Simulation summary

Formula; Symmetry; Case; Functional; Remark; Result; observed
Si (111)–TiN interface; -; -; r2SCAN with HSE06 band edges; this method failed its lab check; "ΦBn 0.46 eV; ΦBp 0.66 eV"; TiN on Si: Schottky barrier for electrons = 0.49 eV ((100) face, n-type, I-V), Schottky barrier for holes = 0.69 eV (p-type, as-deposited reactively sputtered TiN film)
HfCuSiP; P4/nmm; -; r2SCAN; -; "mean Bader effective charge QB of Hf 1.69 e; mean Bader effective charge QB of Cu 0.17 e; mean Bader effective charge QB of Si -0.62 e; mean Bader effective charge QB of P -1.24 e"; -
Hf5Ga intermetallic; #65; (0 1 0)-oriented surface, 19.6-Å-thick slab; HSE06; -; calculated bandgap 0.00 eV; -
rubidium mercury iron chloride RbHgFe2Cl8; #12; -; r2SCAN+U+rVV10; -; "effective mass mn* for electrons 5° away from [101] 0.63 m_0; effective mass of electrons along the crystallographic b axis 0.67 m_0; effective mass mn* for electrons 21° away from [10−1] 0.90 m_0"; -
Ca3Ag(CO3)4; #5; -; r2SCAN; -; "relative change in magnetic moment per unit volumetric strain, (dM/M)/(dV/V) 0.21; bulk modulus 64.7 GPa"; -
BaMn(BO3)2; #148; -; r2SCAN+U; -; "Mn quadrupolar coupling magnitude 2.35 MHz; highest nuclear quadrupole resonance frequency of manganese 0.704 MHz; boron electric field gradient (Vzz) 2.76 ×10²¹ V/m²; asymmetry parameter of the electric field gradient at B 0.00; B quadrupolar coupling magnitude 2.71 MHz; highest nuclear quadrupole resonance frequency of boron 1.35 MHz"; -
strontium tin oxide Sr6SnO8; #225; La_Sr, in the growth regime where the defect forms most readily; r2SCAN with HSE06 band edges; further charges may be stable; defect formation enthalpy with the Fermi energy at midgap -0.69 eV; -
Cd2AsBr; #122; -; r2SCAN+rVV10; -; V/N 30.6 Å³ per atom; -